Computed values

According to DFT (r2SCAN), GePd6Sn2 (space group Pnma, orthorhombic) (remark: the crystal is unstable) has an energy released in the reaction with solid sulfur of 0.54 eV per S atom.